Simulation summary

hexagonal LiTcO₄·3H₂O (space group P6₃mc), electron carriers by r²SCAN with spin–orbit coupling (remark: The electrons are so heavy that they may hop rather than move in bands, which the calculation assumes) -> thermopower at room temperature for a doping level of 1e+18 cm⁻³ -892 μV K⁻¹, thermopower at room temperature for a doping level of 1e+19 cm⁻³ -694 μV K⁻¹, thermopower at room temperature for a doping level of 1e+20 cm⁻³ -495 μV K⁻¹, thermopower at room temperature for a doping level of 1e+21 cm⁻³ -296 μV K⁻¹
tetragonal Tl₂CdGeTe₄ (space group I4̄2m), electron carriers by HSE06 with spin–orbit coupling -> thermopower at room temperature for a doping level of 1e+18 cm⁻³ -471 μV K⁻¹, thermopower at room temperature for a doping level of 1e+19 cm⁻³ -280 μV K⁻¹, thermopower at room temperature for a doping level of 1e+20 cm⁻³ -122 μV K⁻¹, thermopower at room temperature for a doping level of 1e+21 cm⁻³ -33 μV K⁻¹